Formula & Space group & Case & Theory & Remark & Result & measured \\
\hline
Ag4Ga2Al & P-1 & - & r2SCAN & - & density of states at the Fermi level 0.25 per eV per atom & - \\
(11$\bar{2}$0) Hf$_3$C$_2$ surface & R$\bar{3}$m & 6.5 Å film & PBEsol & - & density of states within about 0.2 eV of the Fermi energy 0.737 states/eV per atom & - \\
InAlN2 & Pna21 & - & r2SCAN+rVV10 & - & calculated energy band gap 2.04 eV & Al0.5In0.5N (alloy, wurtzite, P63mc): optical gap 2.56 eV (film, sputtered on sapphire, degenerate n-type 10^20-10^21 cm-3, Burstein-Moss shifted) \\
VFe$_5$Al$_2$ & I4/mmm & - & r2SCAN & - & plasma energy ħω_p 4.04 eV; RMS Fermi velocity 3.60 ×10⁵ m/s; product of resistivity and mean free path 12.5 ×10⁻¹⁶ Ω m²; ω$_p$,min 3.47 eV; max. plasma freq. 4.30 eV; resistivity × MFP along the best axis 11.8 ×10⁻¹⁶ Ω m² & - \\
Y$_3$Mg$_3$RhCu$_2$ & P$\bar{6}$2m & - & r2SCAN & - & ε$_2$ at 3 eV excluding the intraband (Drude) term 9.2; ε$_2$ at 5 eV excluding the intraband (Drude) term 3.9 & - \\
AlWO$_4$ & C2/m & S-for-O substitution, site 4i at 0.39 0 0.22, in the growth that favours it most & r2SCAN with HSE06 band edges & further charges may be stable & E$_{form}$ at the VBM (q = 0) 2.90 eV & - \\
NaLi$_2$Sb & Fm$\bar{3}$m & - & HSE12 & - & calculated energy band gap 1.41 eV & - \\
Ag$_3$Au$_2$Ga & Pmm2 & - & r2SCAN & - & ε$_2$ at 0.5 eV excluding the intraband (Drude) term 88; ε$_2$ at 0.75 eV excluding the intraband (Drude) term 66; ε$_2$ at 1 eV excluding the intraband (Drude) term 49; ε$_2$ at 1.25 eV excluding the intraband (Drude) term 28; ε$_2$ at 1.5 eV excluding the intraband (Drude) term 17; ε$_2$ at 2 eV excluding the intraband (Drude) term 9.9 & - \\
Ti$_2$PtNiGe$_2$ & R3m & -2% uniaxial strain along [0001] & r2SCAN & - & total energy per atom referenced to zero strain 4.899 meV/atom; σ (uniaxial, tension positive) -4.859 GPa & - \\
ditungsten carbide & P$\bar{3}$1m & - & HSE06 & - & density of states within about 0.2 eV of the Fermi energy 0.435 states/eV per atom & - \\
Ba3AlSn3 & C2/m & - & r2SCAN & - & C44 29.0 GPa; C55 17.3 GPa; C66 13.8 GPa; C15 -0.5 GPa; C25 2.3 GPa; C35 -0.3 GPa & - \\
V$_2$Pd$_4$Pt$_3$ & C2/m & - & r2SCAN & - & log-log slope of magnetic moment versus volume 4.52; incompressibility K 207 GPa & - \\
NaY(PO$_4$)F & C2/m & free holes & r2SCAN + SOC & The holes are so heavy that they may hop rather than move in bands, which the calculation assumes & largest ratio of power factor to scattering time at room temperature 12 ×10¹⁰ W/(m K² s); largest ratio of power factor to scattering time at 600 K 14 ×10¹⁰ W/(m K² s); largest ratio of power factor to scattering time at 900 K 15 ×10¹⁰ W/(m K² s) & - \\
Cs$_2$PdH$_4$ & P4$_2$/mnm & - & DD-r2SCANH+SOC & - & calculated energy band gap 5.83 eV & - \\
olivine-type Mg$_2$GeSe$_4$ & - & Mg vacancy, site 4c at 0.23 0.25 0.5, in the growth that favours it most & r2SCAN with HSE06 band edges & further charges may be stable & E$_{form}$ at the VBM (q = +4) 1.46 eV; E$_{form}$ at the VBM (q = +3) 1.17 eV; E$_{form}$ at the VBM (q = +2) 1.08 eV; E$_{form}$ at the VBM (q = 0) 1.83 eV; E$_{form}$ at the VBM (q = -1) 2.62 eV; E$_{form}$ at the VBM (q = -2) 3.61 eV & - \\
SrPd$_2$SiSb & I4mm & - & HSE06 & - & calculated energy band gap 0.00 eV & - \\
ordered Ga$_{0.25}$Al$_{0.75}$As & P$\bar{4}$3m & - & r2SCAN & - & thermal expansion contribution to the band gap temperature coefficient at room temperature -0.04 meV/K; ΔE$_g$ from zero-point lattice expansion -15 meV; band gap shift at room temperature due to zero-point and thermal lattice expansion -20 meV & - \\
Cd$_2$ZnS$_2$Se & Imm2 & - & PBEsol & - & lowest optical-branch frequency at the BZ center (negative for an imaginary mode) 52.32 cm^-1; mean κ$_{lat}$ (T = 300 K) 9.699 W/(m·K); average lattice thermal conductivity of the isotopically pure crystal at room temperature 10.01 W/(m·K) & - \\
Ti$_{13}$Nb$_3$ & Amm2 & - & r2SCAN & - & magnetic moment 0.07 μ_B/atom & - \\
ZnMoN$_2$ & P6$_3$/mmc & at 300 K & r2SCAN & - & 50% quantile of the κ$_L$-weighted phonon frequency distribution 164 cm^-1; 90% quantile of the κ$_L$-weighted phonon frequency distribution 294 cm^-1 & - \\
Zr$_2$PtZn & Amm2 & - & r2SCAN & - & plasma energy ħω_p 3.79 eV; RMS Fermi velocity 3.60 ×10⁵ m/s; product of resistivity and mean free path 13.2 ×10⁻¹⁶ Ω m²; ω$_p$,min 3.23 eV; max. plasma freq. 4.54 eV; resistivity × MFP along the best axis 10.6 ×10⁻¹⁶ Ω m² & - \\
Sr2AlRuO6 & R-3m & - & r2SCAN & - & ab-plane effective electron mass 1.7 m_e; electron effective mass along c 20 m_e & - \\
zircon (ZrSiO$_4$) & - & N-for-O substitution next to a La-for-Zr substitution & PBE0 & La_Zr–N_O(+5) may not be converged; La_Zr–N_O(+4) may not be converged; the host may rearrange around La_Zr–N_O(+4); the host may rearrange around La_Zr–N_O(+5) & (5+/4+) charge transition level above the VBM 0.60 eV & - \\
TaVSi & P4/nmm & - & r2SCAN & - & bare conduction-electron plasma energy E$_p$ 4.35 eV; lowest volume plasmon energy E$_p$ 20.72 eV; total solar absorptance of an opaque surface 42 %; VLT (10 nm film) 18 %; energy width ΔE of the hyperbolic window 0.00 eV; average interband ε₂ between 800 and 2500 nm 36 & - \\
Sc3VO6 & Ia-3 & double counting: following, bands: r2scan, kelvin: 600 & r2SCAN+DMFT at 600 K & - & fractional character of one magnetic ion type at the poorer band-gap edge from DMFT 86 % & - \\
Ga$_3$Al$_2$P$_3$Sb$_2$ & Imm2 & - & r2SCAN+D3(BJ) & - & conduction-band effective mass 0.40 m_e & - \\
sodium hydrazinidoborane & P2$_1$/c & free holes & r2SCAN + SOC & The holes are so heavy that they may hop rather than move in bands, which the calculation assumes & largest ratio of power factor to scattering time at room temperature 8.7 ×10¹⁰ W/(m K² s); largest ratio of power factor to scattering time at 600 K 8.6 ×10¹⁰ W/(m K² s); largest ratio of power factor to scattering time at 900 K 7.3 ×10¹⁰ W/(m K² s) & - \\
zinc-blende gallium arsenide & F$\bar{4}$3m & O-for-As substitution next to a N-for-As substitution & HSE06 & - & association energy (N$_{\mathrm{As}}^{×}$ + O$_{\mathrm{As}}^{•}$ ⇌ (N$_{\mathrm{As}}$-O$_{\mathrm{As}}$)$^{•}$, positive if bound) 0.23 eV & - \\
amorphous Al50Hf33Y17 oxide & - & - & r2SCAN+rVV10 & a learned potential made the glass & mass density (ρ) 5.97 g/cc & - \\
monoclinic Ba2GaSnP & #11 & at 600 K & r2SCAN+rVV10 & - & median v$_g$ (heat carriers, highest-κ direction) 1.4 km s⁻¹; median lifetime of heat-carrying phonons along the direction of highest thermal conductivity 6.3 ps & - \\
BaAuSeF & Cmme & electrons & r2SCAN + SOC & - & absolute Seebeck coefficient S(T = 300 K) at doping level N = 1e+18 cm⁻³ -451 μV/K; absolute Seebeck coefficient S(T = 300 K) at doping level N = 1e+19 cm⁻³ -257 μV/K; absolute Seebeck coefficient S(T = 300 K) at doping level N = 1e+20 cm⁻³ -107 μV/K; absolute Seebeck coefficient S(T = 300 K) at doping level N = 1e+21 cm⁻³ -40 μV/K & - \\
WC-type ZrSe & - & - & r2SCAN & - & calculated density 7.03 g/cc; energy relative to competing phases -143 meV/atom; Fermi-level density of states 0.08 per eV per atom & - \\